First-principles data

Pb7As6O21Cl2 [P63/m]
functional: r2SCAN+rVV10
volume of the conventional unit cell (72 atoms): 1304 Å³
volume per atom: 18.11 Å³

LaPt2Ge2 [I4/mmm]
functional: PET-OMat-S (machine-learned potential)
volume of the conventional unit cell (10 atoms): 200.1 Å³
volume per atom: 20.01 Å³

Ba2MgO2Cl2 [I4/mmm]
functional: DFT (r2SCAN)
volume of the conventional unit cell (14 atoms): 285.5 Å³

ZrHfO4 [R-3m]
functional: DFT (LDA)
volume of the conventional unit cell (hexagonal axes): 189.7 Å³
number of atoms in the cell: 18
volume per atom: 10.54 Å³

TaAsO5 [P4/nmm]
functional: PET-OMAD-S (machine-learned potential)
volume of the conventional unit cell (14 atoms): 181.0 Å³
volume per atom: 12.93 Å³

V2SSe3 [Pmm2]
functional: rVV10
volume of the conventional unit cell (12 atoms): 243.2 Å³

TiCd [P4/nmm]
functional: DFT (PBEsol)
volume of the conventional unit cell: 72.74 Å³
number of formula units Z: 2

NbWSe4 [P-3m1]
functional: GFN1-xTB (tight binding)
volume of the conventional unit cell: 219.6 Å³
number of atoms in the cell: 12
volume per atom: 18.30 Å³

Ag2ZnSnS4 [I-42m]
functional: MS0
volume of the conventional unit cell: 368.8 Å³
number of formula units Z: 2

PtRu2(NH3)10Cl10 [C2/m]
functional: r2SCAN+rVV10
volume of the conventional unit cell: 1145 Å³
number of atoms in the cell: 106

Ca2CdSb2 [Cmc21]
functional: DFT (PBEsol)
volume of the conventional unit cell: 569.1 Å³
number of formula units Z: 4
volume per atom: 28.45 Å³

VCo4Ni [C2/m]
functional: DFT (PBEsol)
remark: doubtful
volume of the conventional unit cell (12 atoms): 126.4 Å³